Simulation summary

TaV2W3C3 (P3m1), on the lattice of TaNb2W3C3 by HSEsol => theoretical band gap 0.0 eV
As4 Ge1 V1 Zn2 (No. 121) by mBEEF (remark: not the ground state) => theoretical band gap 0.0 eV
Pb3SeTe2 (Pmmn), (100) surface, 4.5 Å film by HSE => theoretical band gap 1.6 eV
Fe1 Na1 Se2 (No. 15) by HSE => theoretical band gap 2.1 eV